| formula | space group | method | result |
|---|---|---|---|
| Ag2CuAlO4 | P2/m | r²SCAN | DOS effective mass m_d* of the conduction band 1.4 m_0; effective density of states in the conduction band at room temperature 4.1e+19 per cm³; ΔE to next CB (same spin) 0.67 eV; hole eff. mass 1.4 m_0; density of states effective mass of holes 2.5 m_0; hole effective density of states (Nv) at room temperature 9.8e+19 per cm³ |
| TbZn2PN4 | I-42m | r²SCAN | DOS effective mass m_d* of the conduction band 0.32 m_0; effective density of states in the conduction band at room temperature 4.5e+18 per cm³; energy separation to the next conduction band 1.24 eV; hole eff. mass 0.76 m_0; density of states effective mass of holes 1.2 m_0; hole effective density of states (Nv) at room temperature 3.2e+19 per cm³ |
| barium monoferrite (BaFe2S4) | I4/m | r²SCAN | DOS effective mass m_d* of the conduction band 6.9 m_0; effective density of states in the conduction band at room temperature 4.5e+20 per cm³; ΔE to next CB (same spin) 0.06 eV; hole eff. mass 1.8 m_0; density of states effective mass of holes 6.8 m_0; hole effective density of states (Nv) at room temperature 4.4e+20 per cm³ |
| Fr3Ag3Bi2 | R-3m | r²SCAN+rVV10 | DOS effective mass m_d* of the conduction band 0.21 m_0; effective density of states in the conduction band at room temperature 2.5e+18 per cm³; energy separation to the next conduction band 0.53 eV; hole eff. mass 0.72 m_0; density of states effective mass of holes 2.7 m_0; hole effective density of states (Nv) at room temperature 1.1e+20 per cm³ |
| Sn15Os3O14 | Cm | r²SCAN | DOS effective mass m_d* of the conduction band 1.0 m_0; effective density of states in the conduction band at room temperature 2.6e+19 per cm³; energy separation to the next conduction band 0.48 eV; hole eff. mass 2.9 m_0; density of states effective mass of holes 4.9 m_0; hole effective density of states (Nv) at room temperature 2.7e+20 per cm³ |
| Mg2Ga3CrS8 | R-3m | r²SCAN | DOS effective mass m_d* of the conduction band 0.65 m_0; effective density of states in the conduction band at room temperature 1.3e+19 per cm³; ΔE to next CB (same spin) 0.00 eV; hole eff. mass 1.5 m_0; density of states effective mass of holes 7.4 m_0; hole effective density of states (Nv) at room temperature 5.1e+20 per cm³ |
| Sr2Pa(SH)S4 | Cmc2_1 | r²SCAN | DOS effective mass m_d* of the conduction band 18 m_0; effective density of states in the conduction band at room temperature 1.9e+21 per cm³; energy separation to the next conduction band 0.00 eV; hole eff. mass 2.9 m_0; density of states effective mass of holes 3.0 m_0; hole effective density of states (Nv) at room temperature 1.3e+20 per cm³ |
| Ba2SrSeO6 | Fm-3m | r²SCAN | DOS effective mass m_d* of the conduction band 0.54 m_0; effective density of states in the conduction band at room temperature 9.9e+18 per cm³; energy separation to the next conduction band 1.64 eV; hole eff. mass 2.9 m_0; density of states effective mass of holes 9.0 m_0; hole effective density of states (Nv) at room temperature 6.7e+20 per cm³ |
| Sr4Bi2O | I4mm | r²SCAN+rVV10 | DOS effective mass m_d* of the conduction band 0.30 m_0; effective density of states in the conduction band at room temperature 4.2e+18 per cm³; energy separation to the next conduction band 0.27 eV; hole eff. mass 0.39 m_0; density of states effective mass of holes 0.84 m_0; hole effective density of states (Nv) at room temperature 1.9e+19 per cm³ |
| Ca2Pd3O8 | R-3m | r²SCAN | DOS effective mass m_d* of the conduction band 6.0 m_0; effective density of states in the conduction band at room temperature 3.7e+20 per cm³; energy separation to the next conduction band 0.33 eV; hole eff. mass 5.3 m_0; density of states effective mass of holes 5.4 m_0; hole effective density of states (Nv) at room temperature 3.1e+20 per cm³ |
| InF2 | C2/c | r²SCAN | DOS effective mass m_d* of the conduction band 0.54 m_0; effective density of states in the conduction band at room temperature 9.9e+18 per cm³; energy separation to the next conduction band 2.23 eV; hole eff. mass 1.2 m_0; density of states effective mass of holes 1.8 m_0; hole effective density of states (Nv) at room temperature 5.8e+19 per cm³ |
| Cs2EuP2O7 | C2/c | r²SCAN | DOS effective mass m_d* of the conduction band 0.30 m_0; effective density of states in the conduction band at room temperature 4.2e+18 per cm³; ΔE to next CB (same spin) 0.71 eV; separation between the spin-up and spin-down conduction band minima 0.18 eV; density of states effective mass of holes 36 m_0; hole effective density of states (Nv) at room temperature 5.4e+21 per cm³ |
| Ag3Br2Cl | P3m1 | r²SCAN+rVV10 | DOS effective mass m_d* of the conduction band 0.27 m_0; effective density of states in the conduction band at room temperature 3.4e+18 per cm³; energy separation to the next conduction band 1.72 eV; hole eff. mass 1.4 m_0; density of states effective mass of holes 2.6 m_0; hole effective density of states (Nv) at room temperature 1.1e+20 per cm³ |
| BaMn2Fe4O11 | Cc | r²SCAN+U | DOS effective mass m_d* of the conduction band 4.1 m_0; effective density of states in the conduction band at room temperature 2.1e+20 per cm³; ΔE to next CB (same spin) 0.00 eV; separation between the spin-up and spin-down conduction band minima 0.41 eV; hole eff. mass 1.8 m_0; density of states effective mass of holes 1.5 m_0 |
| C14H15NO | Pc | r²SCAN+rVV10 | DOS effective mass m_d* of the conduction band 2.8 m_0; effective density of states in the conduction band at room temperature 1.2e+20 per cm³; energy separation to the next conduction band 0.04 eV; hole eff. mass 6.5 m_0; density of states effective mass of holes 4.8 m_0; hole effective density of states (Nv) at room temperature 2.6e+20 per cm³ |
| LiAc2CoO6 | I4/mmm | r²SCAN+U | DOS effective mass m_d* of the conduction band 3.7 m_0; effective density of states in the conduction band at room temperature 1.8e+20 per cm³; ΔE to next CB (same spin) 0.29 eV; hole eff. mass 2.7 m_0; density of states effective mass of holes 7.8 m_0; hole effective density of states (Nv) at room temperature 5.4e+20 per cm³ |
| CsSrHgF6 | Imma | r²SCAN | DOS effective mass m_d* of the conduction band 14 m_0; effective density of states in the conduction band at room temperature 1.3e+21 per cm³; ΔE to next CB (same spin) 3.51 eV; hole eff. mass 13 m_0; density of states effective mass of holes 19 m_0; hole effective density of states (Nv) at room temperature 2e+21 per cm³ |
| Ra4SrH10 | R-3m | r²SCAN | DOS effective mass m_d* of the conduction band 1.1 m_0; effective density of states in the conduction band at room temperature 2.7e+19 per cm³; energy separation to the next conduction band 0.33 eV; hole eff. mass 0.97 m_0; density of states effective mass of holes 0.94 m_0; hole effective density of states (Nv) at room temperature 2.3e+19 per cm³ |
| KPbNpCl6 | P-31c | r²SCAN+rVV10 | DOS effective mass m_d* of the conduction band 23 m_0; effective density of states in the conduction band at room temperature 2.8e+21 per cm³; ΔE to next CB (same spin) 0.00 eV; density of states effective mass of holes 19 m_0; hole effective density of states (Nv) at room temperature 2.2e+21 per cm³; spacing between the uppermost valence band and the next one of like spin 0.00 eV |
| C28H28Br2N2O12 | P-1 | r²SCAN+rVV10 | DOS effective mass m_d* of the conduction band 10 m_0; effective density of states in the conduction band at room temperature 8e+20 per cm³; energy separation to the next conduction band 1.17 eV; hole eff. mass 4.8 m_0; density of states effective mass of holes 5.5 m_0; hole effective density of states (Nv) at room temperature 3.3e+20 per cm³ |
| MnScInF6 | P312 | r²SCAN+U | DOS effective mass m_d* of the conduction band 0.42 m_0; effective density of states in the conduction band at room temperature 6.9e+18 per cm³; ΔE to next CB (same spin) 0.47 eV; separation between the spin-up and spin-down conduction band minima 0.28 eV; hole eff. mass 2.0 m_0; density of states effective mass of holes 1.9 m_0 |
| KSrBr3 | R-3 | r²SCAN+rVV10 | DOS effective mass m_d* of the conduction band 0.39 m_0; effective density of states in the conduction band at room temperature 6.1e+18 per cm³; energy separation to the next conduction band 1.30 eV; hole eff. mass 6.2 m_0; density of states effective mass of holes 4.7 m_0; hole effective density of states (Nv) at room temperature 2.6e+20 per cm³ |
| AsOF3 | P1 | r²SCAN+rVV10 | DOS effective mass m_d* of the conduction band 0.75 m_0; effective density of states in the conduction band at room temperature 1.6e+19 per cm³; energy separation to the next conduction band 2.36 eV; hole eff. mass 3.9 m_0; density of states effective mass of holes 4.9 m_0; hole effective density of states (Nv) at room temperature 2.8e+20 per cm³ |
| Rb2HgF8 | C2/m | r²SCAN | DOS effective mass m_d* of the conduction band 24 m_0; effective density of states in the conduction band at room temperature 2.9e+21 per cm³; ΔE to next CB (same spin) 0.29 eV; density of states effective mass of holes 27 m_0; hole effective density of states (Nv) at room temperature 3.5e+21 per cm³; spacing between the uppermost valence band and the next one of like spin 0.26 eV |